r2SCAN+rVV10 run on C15H15FN2OS (space group Cc) finished: formation energy = -0.2 eV per atom
r2SCAN+rVV10 run on Ag2BaTe2Se6 (space group P-1) finished: hole mass (at 4° from [110]) = 0.27 m_e, hole mass (at 16° from [1−1−1]) = 0.49 m_e, hole mass (at 21° from [1−11]) = 1.4 m_e
r2SCAN run on Ga5In2PSb6 (space group R3m) finished: lattice constant a = 4.358 Å, lattice constant c = 75.00 Å, density = 5.411 g/cm³, mean distance to the nearest neighbour = 2.630 Å, shortest distance from In to its first shell of neighbours = 2.753 Å, longest distance from In to its first shell of neighbours = 2.821 Å
r2SCAN run on Al2Cu15Ca2 (space group R-3m) finished: field gradient Vzz (Ca) = 0.48 ×10²¹ V/m², field gradient's asymmetry (Ca) = 0.00, quadrupole coupling size (Ca) = 0.476 MHz, highest NQR line (Ca) = 0.102 MHz, field gradient Vzz (Al) = -0.59 ×10²¹ V/m², field gradient's asymmetry (Al) = 0.00
r2SCAN + SOC run on NiPt2Ge (space group Fmmm) (remark: The undoped crystal's own electrons and holes change the coefficient by 10 μV/K or more up to 10²¹ per cm³ at 300 K, up to 10²¹ at 600 K and up to 10²¹ at 900 K, and the second set's often at heavier doping and lower temperature too. Those values, of which some even have their sign reversed, hang on the overlap, and on giving electrons and holes the same relaxation time. HSE06 gives these bands no gap) finished: undoped carriers of each sign (300 K) = 5.3e+20 per cm³, undoped carriers of each sign (600 K) = 8.1e+20 per cm³, undoped carriers of each sign (900 K) = 1.2e+21 per cm³
r2SCAN run on FeCaOS (space group P63mc) finished: shear modulus = 32.2 GPa, Young's modulus = 84.8 GPa, Poisson ratio = 0.32, density = 3.51 g/cm³, hydrostatic bulk modulus = 76.9 GPa, universal anisotropy index = 0.10
HSE06 run on UTm2Na2S6 (space group C2/m) (remark: 4f levels left out) finished: theoretical band gap = 2.8 eV
r2SCAN+rVV10 run on Li16Zn8Al16Se39 (space group P1), neutral Zn vacancy, Zn-rich finished: formation energy = 0.2 eV
HSE06 run on Cu5Ti (space group Cmmm) finished: lowest optical phonon at the zone centre (negative if imaginary) = 128.1 cm⁻¹
r2SCAN+rVV10 run on In6Se3S2 (space group R-3m), at 300 K finished: cubic forces at classical thermal displacements percent of harmonic = 27, four phonon percent of heat carrying phonons scattering = 18, tunnelling percent of conductivity = 31
r2SCAN run on Ga4PtMg (space group Cmcm) finished: shear modulus = 29.1 GPa, Young's modulus = 78.4 GPa, Poisson ratio = 0.35, density = 7.86 g/cm³, hydrostatic bulk modulus = 83.5 GPa, universal anisotropy index = 1.8
r2SCAN run on MgLa2O2Se2 (space group P-4m2) finished: quadrupole coupling size (Mg) = 1.80 MHz, highest NQR line (Mg) = 0.539 MHz, field gradient Vzz (Se) = -8.06 ×10²¹ V/m², field gradient's asymmetry (Se) = 0.90